Simulation summary

DFT (r2SCAN) run on amorphous Y2O3, electrons trapped by the film itself, mean over sites (remark: the same calculation in HSE06 failed its lab check; a learned potential made the glass) finished: trap level Et − Ev (0/-) = 3.91 eV, trap level Et − Ev (-/2-) = 4.14 eV, trap level Et − Ev (0/2-) = 4.03 eV